First-principles data

Boltzmann equation in PET-MAD, on a structure that the potential relaxed and DFT didn't predicts that La2Sn2O7 (Fd-3m) (temperature: 300) has a mean lattice thermal conductivity κ<sub>L</sub> at 300 K (BTE, machine learning potential) of 5.99 W/m-K, a lattice contribution to the thermal conductivity at 300 K, maximum over all directions (Boltzmann transport, machine-learnt potential) of 5.99 W/m-K, a smallest principal value of the MLIP-based BTE lattice thermal conductivity tensor at 300 K of 5.99 W/m-K, a ratio of maximum to minimum directional lattice thermal conductivity at 300 K from the Boltzmann transport equation with a machine learning interatomic potential of 1.00, a mean phonon thermal conductivity κ<sub>ph</sub> at 300 K for isotopically pure material (Boltzmann transport, machine-learned force field) of 6.01 W/m-K and a MLIP-BTE average phonon linewidth normalized by frequency at 300 K of 2.19 %.